* AgSbCl4 in P2/c: r2SCAN+rVV10 unit-cell volume (12 atoms) 322.8 Å³
* Tl2BaBr4 in Pmmn, #59: r2SCAN+rVV10 unit-cell volume (14 atoms) 471.4 Å³
* Ra2Cu2O3 in C2/m: DFT (r2SCAN) unit-cell volume (14 atoms) 317.4 Å³, volume per atom 22.67 Å³
* niobium oxytriiodide (NbOI3) in C2, #5: r2SCAN+rVV10 unit-cell volume 626.2 Å³, number of formula units Z 4
* Ti3CrC4 in I4/mmm, #139: DFT (r2SCAN) unit-cell volume 156.8 Å³, number of atoms in the cell 16
* HfZrGa in Ima2, #46: PET-OMAD-S (machine-learned potential) unit-cell volume 233.1 Å³, number of atoms in the cell 12
* Hg2Zn5STe6 in R3m, #160: PET-OMat-S (machine-learned potential) unit-cell volume (hexagonal axes) 1267 Å³, number of atoms in the cell 42
* MgZnSi in F-43m, #216: hybrid DFT (HSE06) unit-cell volume (12 atoms) 226.8 Å³
* silver (Ag) in Fm-3m, #225: EAM (force field) unit-cell volume 68.40 Å³, number of atoms in the cell 4
* RbCrUO6(OH)·H2O in P2_1/c, #14: DFT (r2SCAN) unit-cell volume (Z = 4) 812.0 Å³, volume per atom 14.50 Å³
* SnO2 in P3121: DFT (r2SCAN) unit-cell volume (9 atoms) 150.6 Å³
* hafnium oxide (HfO2) in Pbca, #61: PET-MAD-S 1.6 (machine-learned potential) unit-cell volume 277.6 Å³, number of formula units Z 8, volume per atom 11.57 Å³
* CoNbO4 in Cmmm, #65: WC unit-cell volume (12 atoms) 121.2 Å³
* ZnHgTe2 in P-4m2, #115: MACE-MPA-0 (machine-learned potential) unit-cell volume 133.3 Å³, number of formula units Z 1, volume per atom 33.31 Å³
* GeTiO4 in P-3m1, #164: MACE-MPA-0 (machine-learned potential) unit-cell volume 553.8 Å³, number of formula units Z 4
* Na11Cu7O12 in Cm, #8: r2SCAN+U unit-cell volume 719.4 Å³, number of atoms in the cell 60